Simulation summary

compound & space group & case & method & result \\
\hline
orthorhombic Sc₃Co & Pnma & - & r2SCAN & L* (CIELAB colour) 78; colour parameter a* 2; colour coordinate b* -2; C* (CIELAB color) 2 \\
rhombohedral Co₂NiCu₂ & R-3m & - & r2SCAN & enthalpy of formation 0.06 eV/atom \\
tetragonal TaW₇ & P4/mmm & - & r2SCAN & ⟨ε2^inter⟩ (λ = 800–2500 nm) 27.5; average 700–1350 nm optical absorption per particle volume for a small spherical nanoparticle in water 4.6 μm² per μm³; average 400–700 nm optical absorption per particle volume for a small spherical nanoparticle in water 11.3 μm² per μm³ \\
hexagonal sodium iodide & P6₃/mmc & - & r2SCAN & total magnetic moment per atom 0.00 Bohr magnetons per atom \\
hexagonal Tc₃Ir & P6₃/mmc & - & r2SCAN & L* (CIELAB colour) 82; colour parameter a* 0.00; colour coordinate b* -7; C* (CIELAB color) 7 \\
monoclinic InGaB₂P₃Sb & Cm & - & PBEsol & lowest optical phonon frequency at Γ (imaginary shown as negative) 47.44 cm^-1 \\
rhombohedral platinum disulphide & R-3m & holes & HSE06+SOC & peak relaxation-time-normalized power factor at room temperature 24 ×10¹⁰ W/(m K² s); peak relaxation-time-normalized power factor at 600 K 50 ×10¹⁰ W/(m K² s); peak relaxation-time-normalized power factor at 900 K 72 ×10¹⁰ W/(m K² s) \\
hexagonal VWSe₂Te₂ & P-6m2 & - & rVV10+SOC & mean density of states in a window of roughly ±0.2 eV centred on EF 0.275 states/eV per atom; maximum atom-resolved spin moment 0.884 μB; maximum magnitude of the site-projected orbital moment 0.002 μB \\